r²SCAN run on Sr2Ir12Si7 (space group #174) finished: absorption of a small sphere in water (400 to 700 nm) = 13 μm²/μm³, absorption of a small sphere in water (700 to 1350 nm) = 4.0 μm²/μm³
HSE06 run on C17H15BrO (space group C2) finished: calculated least direct gap = 4.82 eV, calculated band gap with spin-orbit coupling = 4.81 eV
r2SCAN+rVV10 run on Rb2Cu2Cl5 (space group #46) finished: formation energy = -1.5 eV per atom
r²SCAN run on half-Heusler MgNiSb finished: shear modulus = 49.2 GPa, Young's modulus = 126 GPa, Poisson ratio = 0.28, density = 6.19 g/cm³, hydrostatic bulk modulus = 93.2 GPa, universal anisotropy index = 0.00
r2SCAN+rVV10 run on La4As3F (space group #65) finished: shear modulus = 36.3 GPa, Young's modulus = 91.9 GPa, Poisson ratio = 0.26, density = 6.14 g/cm³, hydrostatic bulk modulus = 64.7 GPa, universal anisotropy index = 0.69
PBEsol+DMFT run on eta-carbide-type Ti4Cu2O finished: largest lasting moment of a d shell in the paramagnet = 0.422 μB, largest instantaneous moment of a d shell = 1.688 μB
r2SCAN+rVV10 run on C10H18O10Sr (space group #2) finished: density = 1.84 g/cm³
r²SCAN run on WCr2Ga (space group #123) finished: colour CIELAB (L*) = 79, colour CIELAB (a*) = -3, colour CIELAB (b*) = 2, colour CIELAB (C*) = 3